TaNbFe2B2 (Amm2) by DFT-r2SCAN => K0 233 GPa
Bi8In3Nb4WO28 (P1) by DFT-r2SCAN => K0 84 GPa